Simulation summary

Within DFT (r2SCAN), ScMg2Bi (P4/mmm, No. 123) is found to have a Vzz at the Sc nucleus of -1.37 ×10²¹ V/m², a quadrupole asymmetry parameter for scandium of 0.00, an unsigned quadrupole coupling constant (QCC) of Sc of 7.26 MHz, a highest Sc NQR frequency of 1.56 MHz, a Vzz at the Mg nucleus of -1.49 ×10²¹ V/m² and a quadrupole asymmetry parameter for magnesium of 0.34.